Computed values

Task: estimate the PBEsol result for cubic perovskite KNbO3 (under uniaxial strain of +3% in the [001] direction, other dimensions fixed) (remark: doubtful: two programs disagree under PBEsol).
Answer: extinction coefficient at 193 nm 0.587